Computed values

OsOBr [P2/c] by r2SCAN+rVV10 -> unit cell volume 107.2 Å³, number of atoms in the cell 6, volume per atom 17.86 Å³
Ca2NiLi3Ga4 [P-4m2] by MACE-MPA-0 (machine-learned potential) -> cell volume (10 atoms) 193.2 Å³, volume per atom 19.32 Å³